DFT results

According to r²SCAN+U+rVV10, orthorhombic MnFe3ScIn3O12 (Pmma) has a total magnetic moment per formula unit of 0.00 μ_B.
According to DFT (PBEsol), tetragonal Mn2FePdCo2 (P4mm) (remark: another spin order may be lower) has a magnetic moment of 12.71 μB per formula unit.
According to r2SCAN meta-GGA, monoclinic Th3Mo2N7 (Pm) has a magnetic moment of 0.00 μB/formula unit.
According to r²SCAN+D4, monoclinic As2Te12Cl4 (C2) has a magnetic moment of 0.00 μB/formula unit.
According to r2SCAN meta-GGA, rhombohedral Ca13Sc6F43 (R3) has a total spin moment of 1.00 μB/formula unit.
At the r²SCAN+rVV10 level, rhombohedral PbReO4I (R3) shows a magnetic moment per formula unit of 0.00 μB.
According to PBEsol+SOC, monoclinic Na2Li2IrO4 (C2/m) has a total spin moment of 0.54 μB per formula unit.
At the DFT (PBE) level, Cr2Ni6As3 (Pmmn) shows a total magnetic moment per formula unit of 0.00 μ_B.
At the DFT (PBEsol) level, tetragonal Ir3Co4Pt (P4mm) (remark: another spin order may be lower) shows a net magnetic moment of 5.96 μB per formula unit.
At the r2SCAN meta-GGA level, monoclinic CuPdNi2 (P2/m) (remark: another spin order may be lower) shows a magnetic moment of 1.54 μB per formula unit.
At the DFT (PBEsol) level, CaLu2CrO6 (R-3) (remark: another spin order may be lower) shows a magnetic moment of 2.0 μB/formula unit.
At the r2SCAN meta-GGA level, tetragonal Ni6AlSi (P4/mmm) shows a total magnetic moment of 0.00 μB per formula unit.
At the r2SCAN meta-GGA level, tetragonal barium yttrium tantalate (I4/m) shows a net magnetic moment of 0.00 μB per formula unit.
According to DFT (PBE), monoclinic cupric fluoride (remark: not the ground state) has a total spin moment per formula unit of 0.98 μB.
According to r2SCAN meta-GGA, PrWN3 (R3c) (remark: 4f moments left out) has a magnetic moment per formula unit of 0.00 μB.
At the r2SCAN meta-GGA level, cubic RhCo (Pm-3m) shows a net magnetic moment of 3.26 μB/formula unit.